Calculated properties

According to HSE06 + spin-orbit coupling, mobile holes (h⁺) in orthorhombic AsPd₂ (Cmc2₁, No. 36) has a Seebeck coefficient (1e+18 cm⁻³ doping, 300 K) of -6 μV K⁻¹, a Seebeck coefficient (1e+19 cm⁻³ doping, 300 K) of -6 μV K⁻¹, a Seebeck coefficient (1e+20 cm⁻³ doping, 300 K) of -6 μV K⁻¹ and a Seebeck coefficient (1e+21 cm⁻³ doping, 300 K) of -4 μV K⁻¹. At the Boltzmann equation in r2SCAN level, rhombohedral Ce₆NbO₁₂ (R3̄, No. 148) (remark: without scattering by electrons or spins; metallic, and in good metals electrons carry most of the heat; the lattice part leaves out scattering by electrons, so may be too high) shows a κL anisotropy (max/min) at 300 K from the r²SCAN phonon BTE of 1.21, a lowest directional κL at 300 K (r2SCAN, phonon BTE) of 4.67 W/mK and an orientationally averaged κ_lat at 300 K from r2SCAN of 4.99 W/mK. According to r²SCAN, Sc2HfNi4Ge4 (Immm) has a bulk elastic modulus of 150 GPa. According to r2SCAN+rVV10 shifted to the HSE06 gap, Cs2SbBr5 (I4mm) has a direct optical absorption onset E_onset at 1 μm⁻¹ of 3.66 eV, a calculated absorption onset energy minus bandgap of 0.35 eV, a direct optical absorption onset E_onset at 10 μm⁻¹ of 3.71 eV, an α_dir(589 nm) of 0.00 per μm and a theoretical maximum power conversion efficiency of a 0.5 μm thick solar cell from direct absorption of 0.6 %. At the HSE level, a W_Nb center in monoclinic ClNbO₈Pb₂Se₂ (P2₁, No. 4) (remark: further charges may be stable) shows a donor level (+/0) above Ev of 2.61 eV and a donor ionization energy (+/0) of 0.98 eV. At the r²SCAN level, tetragonal Ru₃Ta (I4/mmm, No. 139) shows a ħω_p,a of 6.4 eV and a c-axis plasma frequency of 5.3 eV. According to r²SCAN, SrHf(BO3)2 (R-3) (at 300 K) has a median mean free path of heat carriers of 23 nm, a median group velocity vg of the heat carriers of 2.6 km s⁻¹ and a thermal-conductivity-weighted median phonon lifetime of 7.0 ps. According to HSE, the (110) surface of GaAl3N4 (Pmn21) (ending in GaN over AlN, from the bulk band edges) has a surface ionization potential of 6.71 eV. According to r2SCAN+U, Li7Co5O12 (P-1) has an effective mass of electrons in the [110] direction of 4.9 m_e and an effective mass of electrons in the [11̄0] direction of 26 m_e. At the r²SCAN level, tetragonal Ga₄La₂Pd₃Sc (P4̄m2, No. 115) shows an avg. Bader charge (La) of 1.53 e, an avg. Bader charge (Sc) of 1.46 e, an avg. Bader charge (Pd) of -1.14 e and an avg. Bader charge (Ga) of -0.28 e. According to r²SCAN, tetragonal La₂N₅PTh (I4/mcm, No. 140) has a DOS effective mass md* of the conduction band of 2.1 m_e, an effective density of states at the conduction band edge at 300 K of 7.4e+19 cm⁻³, a spacing of the two lowest CBs of 0.48 eV, a mh* of 0.89 m_e, a valence-band density-of-states effective mass of 2.9 m_e and a Nv at 300 K of 1.3e+20 cm⁻³. According to r²SCAN, monoclinic Ga₂O₃ (-2.4% [100] uniaxial strain, lateral dimensions fixed) has a mean nearest-neighbor separation of 1.855 angstrom, a shortest Ga–neighbor distance in the first coordination shell of 1.833 angstrom and a longest Ga bond length in the first coordination shell of 2.066 angstrom. At the GGA-PBEsol level, a film, in (110) orientation, of PdPt₈ (approx. thickness: 12 Å, orientation: {100} (parent cubic basis)) shows an a-axis lattice constant of 3.912 angstrom, a b lattice parameter of 11.73 angstrom, a mean nearest-neighbor separation of 2.732 angstrom and a height difference Δz between the highest and lowest atoms of 9.651 angstrom. According to r2SCAN+rVV10, C17H18N2O2 (P-1) has a ΔE_hull of 191 meV per atom, a cohesive energy of 4.95 eV atom⁻¹ and a D_calc of 1.36 g/cc. According to HSE, orthorhombic CN₂Ni (Cmcm, No. 63) has a net magnetic moment μ of 0.00 μ_B/atom. At the HSE level, a Sb_Te center in tetragonal CsNaTe (P4/nmm, No. 129) shows a double donor level (2+/+) above Ev of 0.02 eV, a double donor level (2+/+) below Ec of 2.87 eV, a donor level (+/0) above Ev of 0.42 eV, a donor ionization energy (+/0) of 2.48 eV, an acceptor ionization energy (0/−) of 1.42 eV and an acceptor level (0/−) below Ec of 1.47 eV. At the r2SCAN with HSE06 band edges level, a V_Co center in monoclinic CoNbO₄ (C2/m, No. 12) shows a dFC (hole capture, initial charge state -2) of 0.07 eV and a PL band width W(300 K) for hole capture by the -2 state of 0.14 eV. At the r²SCAN level, orthorhombic MgO₅Te₂ (Pbcn, No. 60) shows a root mean square displacement (RMSD) of O along the crystallographic a axis at 298 K of 0.108 angstrom, an rms displacement of O along the b axis at 298 K of 0.100 angstrom and an rms vibrational amplitude of oxygen in the c direction at 298 K of 0.113 angstrom. According to r²SCAN, P2TeO7 (P-1) has an electron Fröhlich parameter αe of 3.91, a stabilisation energy of the electron polaron of 280 meV, an electron-polaron mass m_pol of 3.7 m_e, a Fröhlich polaron coupling constant for holes of 6.39 and an average longitudinal optical (LO) phonon energy of 67 meV. At the r2SCANh level, trigonal GeLiSbTe₃ (P3m1, No. 156) shows a ΔEf of -0.34 eV atom⁻¹. According to r2SCAN+rVV10, triclinic C₁₀H₁₄B₂Cl₄N₂O₄Pt (P1̄, No. 2) has a ΔE_hull of 195 meV per atom, a cohesive energy of 4.75 eV atom⁻¹, a D_calc of 2.36 g/cc and a formation energy per atom including spin-orbit coupling of -0.568 eV atom⁻¹. At the r²SCAN level, a V_Ir⁰ center in triclinic BiIrO₄ (P1̄, No. 2) (36 atoms per supercell) shows a DOS near EF (about ±0.4 eV) of 0.471 states/eV per atom. At the r²SCAN level, orthorhombic Al₃Zr (Pmmn, No. 59) shows an imaginary part of the interband dielectric function at 0.5 eV of 51, an imaginary part of the interband dielectric function at 0.75 eV of 35, an imaginary part of the interband dielectric function at 1 eV of 27, an imaginary part of the interband dielectric function at 1.25 eV of 25, an imaginary part of the interband dielectric function at 1.5 eV of 27 and an imaginary part of the interband dielectric function at 2 eV of 24. At the r²SCAN level, Ti2Mo (I4/mmm) shows a ΔEf of -0.04 eV atom⁻¹.